DFT (PBEsol) gives LaRu3Si2 (P6/mmm, hexagonal) a conventional cell volume of 98.01 Å³ and a number of atoms in the cell of 6.
SCAN predicts that Ir7Zn (Fm-3m, cubic) has a unit-cell volume of 433.1 Å³, a number of atoms in the cell of 32 and a volume per atom of 13.53 Å³.
DFT (PBE) gives perovskite calcium tantalum oxynitride a cell volume V (20 atoms) of 248.8 Å³.
hybrid DFT (HSE06) gives CdCl6CsY (P312, trigonal) a volume of the unit cell (Z = 1) of 321.8 Å³.
DFT (r2SCAN) predicts that As2LaLi3 (P-3m1, trigonal) has a unit cell volume of 115.6 Å³ and a number of atoms in the cell of 6.
DFT (PBE) predicts that MnVO4 (Cmmm) has a volume of the conventional unit cell of 117.0 Å³, a number of atoms in the cell of 12 and a volume per atom of 9.754 Å³.
DFT (PBEsol) gives CoMo (P4/mmm, tetragonal) a unit cell volume of 24.98 Å³, a number of formula units Z of 1 and a volume per atom of 12.49 Å³.
MACE-MPA-0 (machine-learned potential) predicts that TaNbRu2 (P4/mmm) has a unit cell volume of 64.91 Å³, a number of formula units Z of 1 and a volume per atom of 16.23 Å³.
DFT (PBEsol) predicts that InV7 (I4/mmm, tetragonal) has a cell volume of 222.2 Å³, a number of atoms in the cell of 16 and a volume per atom of 13.89 Å³.
DFT (PBEsol) predicts that Hg3S2Se (P-3m1) has a volume of the unit cell of 127.3 Å³ and a number of atoms in the cell of 6.
DFT (PBE) gives ordered Mg0.25Zn0.75Se (Pm-3m, cubic) a cell volume V of 158.4 Å³ and a number of atoms in the cell of 8.
MACE-MPA-0 (machine-learned potential) predicts that In2SSe (Pmn2_1, orthorhombic) has a unit-cell volume of 216.3 Å³, a number of formula units Z of 2 and a volume per atom of 27.04 Å³.
r2SCAN+U predicts that CuO6Os2 (P4_2/mnm, tetragonal) has a cell volume of 190.6 Å³ and a number of atoms in the cell of 18.
DFT (PBEsol) predicts that MgCd2HgSe4 (P3m1) has a volume of the unit cell of 222.6 Å³, a number of atoms in the cell of 8 and a volume per atom of 27.83 Å³.
DFT (PBE) predicts that Er2Fe4Mn17 (I4/mmm, tetragonal) has a unit cell volume of 604.0 Å³ and a number of atoms in the cell of 46.
DFT (r2SCAN) predicts that Y2ScAu3O6 (C2/m) has a unit cell volume (24 atoms) of 373.1 Å³.
DFT (r2SCAN) predicts that GeTi (Pnma, orthorhombic) has a conventional cell volume of 127.7 Å³ and a number of formula units Z of 4.
PET-MAD-S 1.6 (machine-learned potential) predicts that ordered Hf0.25Ti0.75O2 (P2/m, monoclinic) has a unit cell volume of 131.1 Å³ and a number of atoms in the cell of 12.
DFT (PBE) predicts that ZnTe (P6422) has a unit cell volume (6 atoms) of 158.4 Å³ and a volume per atom of 26.41 Å³.
DFT (PBEsol) gives ThSb2 (P4/nmm) a cell volume of 171.5 Å³, a number of formula units Z of 2 and a volume per atom of 28.59 Å³.
MS-PBEl predicts that LiRh7 (Fm-3m, cubic) has a volume of the unit cell of 428.9 Å³ and a number of formula units Z of 4.
PBE+D3(BJ) gives BaO (P4/nmm) a unit cell volume of 82.66 Å³ and a number of formula units Z of 2.
DFT (PBE) gives LiPt2Sn (P6_3/mmc, hexagonal) a unit-cell volume (8 atoms) of 144.5 Å³.
DFT (r2SCAN) gives HgIn2Te4 (P-42m, tetragonal) a unit cell volume (7 atoms) of 253.8 Å³ and a volume per atom of 36.26 Å³.